DFT results

With r2SCAN+rVV10, we obtain for Na2Ag2HfTe4 (space group C2/m) a volume of the unit cell (Z = 2) of 486.7 Å³.
With DFT-LDA, we obtain for WC-type ZrS (space group P-6m2) a unit-cell volume (Z = 1) of 33.76 Å³.
Calculations on strontium calcium oxide (Sr3CaO) (space group #221) with vdW-DF2 yield a cell volume (Z = 1) of 170.6 Å³ and a volume per atom of 34.13 Å³.
With GGA-PBEsol, we obtain for yttrium lutetium niobium oxide (YLuNb2O8) (space group #82) a unit cell volume (24 atoms) of 286.2 Å³ and a volume per atom of 11.92 Å³.
Calculations on intermetallic La2Hg17 (space group #166) with r²SCAN yield a unit cell volume (hexagonal axes, Z = 3) of 1489 Å³.
With HSE, we obtain for BaYPd2P2 (space group P-3m1) a volume of the unit cell of 128.1 Å³ and a number of formula units Z of 1.
With PET-OMat-S+D3(BJ) (machine-learned potential), we obtain for indium gallium aluminum antimonide (In3Ga2Al2Sb7) (space group #160) a cell volume V (hexagonal axes) of 1324 Å³, a number of formula units Z of 3 and a volume per atom of 31.51 Å³.
Calculations on Se3S (space group #1) with rev-vdW-DF2 yield a unit-cell volume of 109.7 Å³ and a number of atoms in the cell of 4.
With r²SCAN, we obtain for lithium calcium nitride (LiCaN) (space group #131) a unit cell volume (6 atoms) of 91.80 Å³.
With r²SCAN, we obtain for intermetallic Cu2NiSn (space group #129) a unit cell volume (Z = 2) of 107.9 Å³.
Calculations on sodium bismuth zirconium oxide (NaBiZr2O6) (space group #146) with r2SCAN+D3(BJ)-ATM yield a cell volume V (hexagonal axes) of 406.3 Å³ and a number of formula units Z of 3.
With r²SCAN, we obtain for scandium cobalt boride (ScCo3B2) (space group #191) a volume of the conventional unit cell (6 atoms) of 60.25 Å³.
Calculations on LiMnOF2 (space group #9) with r²SCAN yield a conventional cell volume (20 atoms) of 202.2 Å³.
Calculations on ordered AlP0.5As0.5 (space group #160) with rSCAN yield a unit cell volume (hexagonal axes) of 259.8 Å³ and a number of atoms in the cell of 12.
With GGA-PBEsol, we obtain for intermetallic AgAuIn2Sn2 (space group #115) a conventional cell volume of 144.7 Å³, a number of atoms in the cell of 6 and a volume per atom of 24.12 Å³.
Calculations on cotunnite-type PbBr2 (space group Pnma) with PBE+D3 yield a conventional cell volume of 365.0 Å³ and a number of formula units Z of 4.
With Stillinger-Weber (force field), we obtain for Cd2Hg4S3Te3 (space group #156) a unit cell volume of 347.6 Å³ and a number of atoms in the cell of 12.
With r²SCAN, we obtain for SrLaC3 (space group I213) a conventional cell volume of 709.6 Å³ and a number of formula units Z of 8.
Calculations on Ba3Fe2RuO9 (space group P-3m1) with r²SCAN yield a volume of the unit cell (30 atoms) of 380.4 Å³.
Calculations on intermetallic NbSn13 (space group #10) with r²SCAN yield a cell volume V (14 atoms) of 395.6 Å³.
Calculations on tricopper silicide (Cu3Si) (space group #225) with PET-OMat-S (machine-learned potential) yield a cell volume V (16 atoms) of 192.7 Å³.
With r²SCAN, we obtain for intermetallic LiPd2Sn (space group #225) a conventional cell volume (Z = 4) of 249.4 Å³.
With GGA-PBEsol, we obtain for Ba2MgInSiGe (space group #8) a volume of the conventional unit cell (24 atoms) of 718.3 Å³ and a volume per atom of 29.93 Å³.
Calculations on auricupride (AuCu3) with PET-OMAD-S (machine-learned potential) yield a conventional cell volume (4 atoms) of 51.11 Å³.
Calculations on U3Si2C2 (space group I4/mmm) with MACE-MPA-0 (machine-learned potential) yield a unit cell volume of 223.8 Å³ and a number of atoms in the cell of 14.
Calculations on intermetallic PtIn3 (space group #139) with r²SCAN yield a unit cell volume (Z = 2) of 167.1 Å³ and a volume per atom of 20.89 Å³.
With SevenNet-0 (machine-learned potential), we obtain for LaLuCu2O2Se2 (space group P4mm) a unit-cell volume of 136.6 Å³ and a number of atoms in the cell of 8.
With SevenNet-0 (machine-learned potential), we obtain for intermetallic HfPdCuIn (space group #216) a unit-cell volume (16 atoms) of 276.1 Å³.
Calculations on Ta2V3CN4 (space group P3m1) with MACE-MPA-0 (machine-learned potential) yield a unit-cell volume (10 atoms) of 98.21 Å³.
Calculations on sodium lithium vanadium oxide (NaLiV2O6) (space group #15) with r2SCAN+rVV10 yield a volume of the unit cell of 487.6 Å³ and a number of formula units Z of 4.
With r²SCAN, we obtain for barium cerium zinc sulfide (BaCe2ZnS5) (space group #140) a volume of the conventional unit cell (Z = 4) of 857.5 Å³.
Calculations on vanadium aluminum oxide (V2AlO4) (space group #227) with MACE-MPA-0 (machine-learned potential) yield a cell volume V of 597.3 Å³, a number of atoms in the cell of 56 and a volume per atom of 10.67 Å³.